crystal & symmetry & theory & remark & result \\
\hline
NbWRuCu & Pmm2 & DFT-PBEsol & - & unit-cell volume (Z = 1) 57.91 Å³; volume per atom 14.48 Å³ \\
copper silver sulfide (AgCuS) & Pnma, orthorhombic & MACE-MPA-0 (machine-learned potential) & doubtful: it relaxed to a cell whose proportions differ from the given one's by over 8% & unit-cell volume (Z = 4) 235.0 Å³ \\
Ac1 Cs1 F4 & R$\bar{3}$m, rhombohedral & vdW-DF3-opt2 & - & unit-cell volume (hexagonal axes, Z = 3) 391.9 Å³ \\
Co6 Ta1 Ti1 & Pmm2, orthorhombic & MACE-MPA-0 (machine-learned potential) & - & unit-cell volume (8 atoms) 96.19 Å³ \\
Ag1 N4 Sc2 Sn1 & P$\bar{6}$m2, hexagonal & DFT-PBEsol & - & unit-cell volume 109.3 Å³; number of formula units Z 1; volume per atom 13.66 Å³ \\
Hg3PbTe4 & P-43m & DFT-r2SCAN & - & unit-cell volume (8 atoms) 309.7 Å³ \\
Cu3 Te2 & P$\bar{3}$m1, trigonal & PBEsol+D3(BJ) & - & unit-cell volume 89.63 Å³; number of formula units Z 1 \\
Al1 As1 V6 & Pm$\bar{3}$, cubic & DFT-PBE & - & unit-cell volume (8 atoms) 109.3 Å³; volume per atom 13.66 Å³ \\
Co1 Hf1 P1 Zr1 & P2$_{1}$/m, monoclinic & PET-OMat-S (machine-learned potential) & - & unit-cell volume (Z = 2) 131.4 Å³; volume per atom 16.43 Å³ \\
Hf1 Ir2 Si2 W1 & P2$_{1}$/m, monoclinic & DFT-r2SCAN & - & unit-cell volume 178.2 Å³; number of atoms in the cell 12 \\
Bi1 La1 Na2 Sb1 & P4/nmm, tetragonal & PET-OMat-S (machine-learned potential) & - & unit-cell volume 310.9 Å³; number of formula units Z 2 \\
Hf1 Si4 Ti2 W1 & Pm, monoclinic & r2SCAN+SOC & - & unit-cell volume (Z = 1) 119.8 Å³ \\